Computed values

1. AsCTi2 (P63/mmc): LAK unit-cell volume (Z = 2) 108.5 Å³, volume per atom 13.56 Å³
2. hafnium molybdate (HfMo2O8) (P-3m1): r²SCAN+D3(BJ) conventional cell volume (Z = 1) 174.0 Å³, volume per atom 15.81 Å³
3. InGa3As2SbP (Pm): SG4 volume of the unit cell (8 atoms) 197.5 Å³, volume per atom 24.69 Å³
4. hafnium monosilicide (HfSi) (P63/mmc): PET-OMAD-S (machine-learned potential) cell volume 77.43 Å³, number of formula units Z 2
5. As2CaLuNi2 (P63/mmc): r²SCAN unit-cell volume 219.1 Å³, number of formula units Z 2, volume per atom 18.26 Å³
6. Sb2SrTi (R-3m): r²SCAN unit-cell volume (hexagonal axes) 341.3 Å³, number of atoms in the cell 12
7. AsGaSr (Pnma): r²SCAN volume of the unit cell 312.4 Å³, number of formula units Z 4, volume per atom 26.03 Å³
8. BaBeHP (P3m1): revTPSS unit-cell volume 68.73 Å³, number of formula units Z 1
9. AgI4In (R-3m): PBE+D3(BJ) unit cell volume (hexagonal axes) 1204 Å³, number of atoms in the cell 36
10. bismuth scandate (BiScO3) (Pcca): GGA-PBEsol volume of the conventional unit cell 296.1 Å³, number of formula units Z 4, volume per atom 14.80 Å³
11. KORbSb2Sc2 (I4mm): SevenNet-l3i5 (machine-learned potential) conventional cell volume 382.0 Å³, number of atoms in the cell 14
12. iron palladium (FePd) (I41/amd): PET-OMat-S (machine-learned potential) conventional cell volume 111.1 Å³, number of atoms in the cell 8
13. HNbSSe (R3m): rVV10 cell volume V (hexagonal axes, 12 atoms) 196.3 Å³, volume per atom 16.35 Å³
14. BiLiNa2O4 (P2/c): r²SCAN+rVV10 conventional cell volume 188.6 Å³, number of atoms in the cell 16
15. NbS2Ta2 (Aem2): r²SCAN+rVV10 conventional cell volume 730.8 Å³, number of atoms in the cell 40
16. LiZnPO4 (Pna21): r²SCAN unit-cell volume 331.2 Å³, number of formula units Z 4, volume per atom 11.83 Å³
17. B5InPSb5 (P3m1): GGA-PBEsol unit-cell volume 229.3 Å³, number of atoms in the cell 12
18. GeHfSiW (Pmmm): GGA-PBE unit cell volume 66.35 Å³, number of atoms in the cell 4, volume per atom 16.59 Å³
19. Ni3Sb2As2 (P21/c): GGA-PBEsol cell volume 234.2 Å³, number of formula units Z 2
20. Cl6NaRb2Sc (Fm-3m): r²SCAN+rVV10 unit cell volume 1084 Å³, number of formula units Z 4
21. NiSiV (F-43m): PET-OMat-S (machine-learned potential) volume of the conventional unit cell (Z = 4) 163.6 Å³
22. Ta3Ti (Amm2): r²SCAN volume of the conventional unit cell (Z = 4) 285.3 Å³, volume per atom 17.83 Å³
23. Hf3Zn3N (Fd-3m): revTPSS volume of the unit cell (112 atoms) 1676 Å³
24. BaNi2Si2 (C2/m): r²SCAN conventional cell volume (10 atoms) 197.3 Å³